Calculated properties

Pr2Ta2O7Cl2 in C2/m, (010) surface, ending in Pr2Ta2O7Cl2 over Pr2Ta2O7Cl2, from the bulk band edges; r2SCAN meta-GGA (remark: 4f levels left out); CBM depth below vacuum: 2.9 eV
BaSrAuAs in F-43m, (111) surface, ending in half a plane of Au over Ba, from the bulk band edges; HSE06 hybrid DFT; CBM depth below vacuum: 2.1 eV
orthorhombic Ag$_{3}$N$_{5}$O$_{6}$ in Cmc2$_{1}$, (010)-oriented surface, outermost layer 2 O, subsurface Ag, from the bulk band edges; HSE06 hybrid DFT; CBM depth below vacuum: 3.0 eV
HfMnO4 in P2/c, (010) surface, 5.1 Å film; HISS (remark: not the ground state); CBM depth below vacuum: 5.6 eV
cubic Sc$_{2}$MnO$_{4}$ in Fd$\bar{3}$m, (100)-oriented surface, outermost layer a half layer of Mn, subsurface 2 O, from the bulk band edges; r2SCAN+U; CBM depth below vacuum: 1.6 eV
tetragonal CuAg$_{2}$PS$_{4}$ in I$\bar{4}$, (112)-oriented surface, outermost layer S, subsurface Ag$_{2}$CuP, from the bulk band edges; HSE06 hybrid DFT; CBM depth below vacuum: 4.3 eV
monoclinic SnCa$_{5}$Te$_{6}$ in C2/m, (131)-oriented surface, outermost layer SnCa5Te6, subsurface SnCa5Te6, from the bulk band edges; r2SCAN+rVV10; CBM depth below vacuum: 2.8 eV
monoclinic NiMg$_{5}$O$_{6}$ in C2/m, (10$\bar{1}$)-oriented surface, outermost layer NiMg5O6, subsurface NiMg5O6, from the bulk band edges; HSE06 hybrid DFT; CBM depth below vacuum: 0.1 eV